We ran r²SCAN+U on Mn2Si4O11 in P-1 and found that its elastic constant (C45) is 10.8 GPa, its elastic constant (C46) is 1.4 GPa and its elastic constant (C56) is -8.2 GPa.
When MoO5Ta in #15 is calculated with r²SCAN+U, the elastic constant (C11) is 541 GPa, the elastic constant (C12) is 54.4 GPa, the elastic constant (C13) is 129 GPa, the elastic constant (C22) is 459 GPa, the elastic constant (C23) is 144 GPa and the elastic constant (C33) is 280 GPa.